Calculated properties

At the GFN1-xTB (tight binding) level, Pb4SnSe5 (#166) shows a cell volume (hexagonal axes) of 755.9 Å³, a number of formula units Z of 3 and a volume per atom of 25.20 Å³. At the r²SCAN level, CaNiC (#123) shows a cell volume (Z = 1) of 47.97 Å³. At the GGA-PBE level, L12 FePd3 (Pm-3m) shows a cell volume of 59.05 Å³, a number of atoms in the cell of 4 and a volume per atom of 14.76 Å³. According to HSE, full-Heusler TiFe2Ge has a cell volume of 186.4 Å³ and a number of atoms in the cell of 16. According to r²SCAN, Pd4AuZn3 (#123) has a cell volume (Z = 1) of 116.6 Å³. According to GGA-PBEsol, Ti2Rh2Co2ZnAl (Fmm2) has a cell volume of 825.7 Å³ and a number of formula units Z of 8. At the rVV10 level, nickel germanide (#129) shows a cell volume of 55.16 Å³ and a number of formula units Z of 2. According to GGA-PBEsol, Ga3Al2N3Sb2 (R3m) has a cell volume (hexagonal axes, 30 atoms) of 494.5 Å³. According to GGA-PBEsol, ZnCd3Al4As4O4 (#1) has a cell volume of 287.9 Å³ and a number of atoms in the cell of 16. At the r²SCAN level, BiNbO4 (P-1) shows a cell volume (24 atoms) of 330.0 Å³. At the PET-OMat-S (machine-learned potential) level, BaPt2B2C (#139) shows a cell volume of 172.8 Å³ and a number of atoms in the cell of 12. At the r²SCAN level, CaSc3Cu8 (P3m1) shows a cell volume (Z = 1) of 183.0 Å³. According to r²SCAN+D3(BJ), As4S4TeSe (#44) has a cell volume of 565.1 Å³ and a number of formula units Z of 2. According to r²SCAN+SOC, LiBaP (#189) has a cell volume of 233.7 Å³, a number of atoms in the cell of 9 and a volume per atom of 25.97 Å³. At the r²SCAN level, CaZnAs (#12) shows a cell volume (Z = 4) of 271.9 Å³. According to HSEsol, Ca3RhC4 (#12) has a cell volume (16 atoms) of 250.4 Å³. According to GFN1-xTB (tight binding), InGa2BAs4 (R3m) has a cell volume (hexagonal axes, Z = 3) of 519.2 Å³. At the GGA-PBEsol level, bismuth oxyselenide (#139) shows a cell volume (Z = 2) of 182.3 Å³. At the r²SCAN level, Th2FeSnN2As2 (#115) shows a cell volume of 157.3 Å³ and a number of formula units Z of 1. At the r²SCAN level, EuNi3N3 (#15) shows a cell volume (28 atoms) of 352.8 Å³. At the GGA-PBEsol level, Fe2CoPd (#123) shows a cell volume (Z = 3) of 145.2 Å³. According to r²SCAN, Ca2PdO3 (#71) has a cell volume of 158.5 Å³ and a number of formula units Z of 2. According to PET-OMAD-S (machine-learned potential), B6N5Sb (#8) has a cell volume (24 atoms) of 211.2 Å³. At the HISS level, CaInSiH (#156) shows a cell volume (4 atoms) of 79.80 Å³.